First-principles data

Calculations on calcium bismuth titanium oxide (CaBiTiO5) [P2_1/c] with r2SCAN meta-GGA yield a mean Bader basin volume (Ca) of 12.6 Å³, a mean Bader basin volume (Bi) of 17.5 Å³, a mean Bader basin volume (Ti) of 8.1 Å³ and a mean Bader basin volume (O) of 17.7 Å³.
With r2SCAN meta-GGA, we obtain for intermetallic Pd2ZrIn [P6_3/mmc] a mean Bader basin volume (Pd) of 20.4 Å³, a mean Bader basin volume (Zr) of 14.9 Å³ and a mean Bader basin volume (In) of 18.6 Å³.
With r2SCAN meta-GGA, we obtain for Ba2ZnGa3 [Cm] a mean Bader basin volume (Ba) of 27.4 Å³, a mean Bader basin volume (Zn) of 22.6 Å³ and a mean Bader basin volume (Ga) of 25.8 Å³.
With r2SCAN meta-GGA, we obtain for Y4CTe2Se [P2/m] a mean Bader basin volume (Y) of 16.1 Å³, a mean Bader basin volume (C) of 23.6 Å³, a mean Bader basin volume (Te) of 39.2 Å³ and a mean Bader basin volume (Se) of 31.1 Å³.
Calculations on SrSe3 [Pc] with r2SCAN+rVV10 yield a mean Bader basin volume (Sr) of 19.6 Å³ and a mean Bader basin volume (Se) of 31.1 Å³.
Calculations on yttrium rhodium tin boride (Y2Rh5SnB2) [P4/mbm] with r2SCAN meta-GGA yield a mean Bader basin volume (Y) of 13.2 Å³, a mean Bader basin volume (Rh) of 17.4 Å³, a mean Bader basin volume (Sn) of 17.8 Å³ and a mean Bader basin volume (B) of 8.3 Å³.
With r2SCAN meta-GGA, we obtain for barium vanadium oxide (Ba2V2O7) [P-1] a mean Bader basin volume (Ba) of 24.1 Å³, a mean Bader basin volume (V) of 7.6 Å³ and a mean Bader basin volume (O) of 16.7 Å³.
Calculations on barium zirconium telluride (BaZr4Te8) [R-3m] with r2SCAN+rVV10 yield a mean Bader basin volume (Ba) of 30.1 Å³, a mean Bader basin volume (Zr) of 15.4 Å³ and a mean Bader basin volume (Te) of 44.8 Å³.
Calculations on hafnium palladium silicide (HfPdSi) [P-62m] with r2SCAN meta-GGA yield a mean Bader basin volume (Hf) of 13.5 Å³, a mean Bader basin volume (Pd) of 18.3 Å³ and a mean Bader basin volume (Si) of 16.5 Å³.
Calculations on Ta2GeB [P63/mmc] with r2SCAN meta-GGA yield a mean Bader basin volume (Ta) of 13.6 Å³, a mean Bader basin volume (Ge) of 19.4 Å³ and a mean Bader basin volume (B) of 12.2 Å³.
Calculations on indium tin selenide (In2Sn2Se5) [C2/m] with r2SCAN+rVV10 yield a mean Bader basin volume (In) of 20.0 Å³, a mean Bader basin volume (Sn) of 25.6 Å³ and a mean Bader basin volume (Se) of 33.5 Å³.
Calculations on intermetallic WRhIr2 [Ama2] with r2SCAN meta-GGA yield a mean Bader basin volume (W) of 12.3 Å³, a mean Bader basin volume (Rh) of 13.8 Å³ and a mean Bader basin volume (Ir) of 15.6 Å³.
Calculations on TlInSiF6 [P3m1] with r2SCAN meta-GGA yield a mean Bader basin volume (Tl) of 27.7 Å³, a mean Bader basin volume (In) of 26.3 Å³, a mean Bader basin volume (Si) of 2.3 Å³ and a mean Bader basin volume (F) of 13.9 Å³.
Calculations on intermetallic Nb2PdPt3 [Pmm2] with r2SCAN meta-GGA yield a mean Bader basin volume (Nb) of 12.6 Å³, a mean Bader basin volume (Pd) of 15.7 Å³ and a mean Bader basin volume (Pt) of 17.9 Å³.
Calculations on Mg4In3 [Immm] with r2SCAN meta-GGA yield a mean Bader basin volume (Mg) of 9.0 Å³ and a mean Bader basin volume (In) of 40.8 Å³.
With r2SCAN meta-GGA, we obtain for thallium strontium aluminum fluoride (TlSr2Al2F11) [I4/mmm] a mean Bader basin volume (Tl) of 30.4 Å³, a mean Bader basin volume (Sr) of 16.0 Å³, a mean Bader basin volume (Al) of 3.0 Å³ and a mean Bader basin volume (F) of 14.1 Å³.
Calculations on Cs4PCl [R-3m] with r2SCAN+rVV10 yield a mean Bader basin volume (Cs) of 44.0 Å³, a mean Bader basin volume (P) of 52.3 Å³ and a mean Bader basin volume (Cl) of 40.9 Å³.
Calculations on intermetallic Ti4Pd3Au2 [C2/m] with r2SCAN meta-GGA yield a mean Bader basin volume (Ti) of 10.7 Å³, a mean Bader basin volume (Pd) of 18.8 Å³ and a mean Bader basin volume (Au) of 21.9 Å³.
With r2SCAN+rVV10, we obtain for C8H16N4O5 [P2_1] a mean Bader basin volume (C) of 7.8 Å³, a mean Bader basin volume (H) of 3.8 Å³, a mean Bader basin volume (O) of 17.3 Å³ and a mean Bader basin volume (N) of 13.8 Å³.
Calculations on rubidium nickel sulfide (Rb2NiS2) [Immm] with r2SCAN+rVV10 yield a mean Bader basin volume (Rb) of 25.6 Å³, a mean Bader basin volume (Ni) of 14.8 Å³ and a mean Bader basin volume (S) of 27.8 Å³.
With r2SCAN+U, we obtain for lead uranium fluoride (PbUF6) [Fm-3m] a mean Bader basin volume (Pb) of 22.9 Å³, a mean Bader basin volume (U) of 17.8 Å³ and a mean Bader basin volume (F) of 18.3 Å³.
With r2SCAN meta-GGA, we obtain for intermetallic ScZrCoRh [F-43m] a mean Bader basin volume (Sc) of 10.3 Å³, a mean Bader basin volume (Zr) of 14.1 Å³, a mean Bader basin volume (Co) of 18.3 Å³ and a mean Bader basin volume (Rh) of 24.3 Å³.
With r2SCAN meta-GGA, we obtain for Pd6Cu5Se [Immm] a mean Bader basin volume (Pd) of 15.5 Å³, a mean Bader basin volume (Cu) of 11.2 Å³ and a mean Bader basin volume (Se) of 15.2 Å³.
With r2SCAN meta-GGA, we obtain for intermetallic AgIn17Ga11 [Cm] a mean Bader basin volume (Ag) of 21.1 Å³, a mean Bader basin volume (In) of 25.1 Å³ and a mean Bader basin volume (Ga) of 20.7 Å³.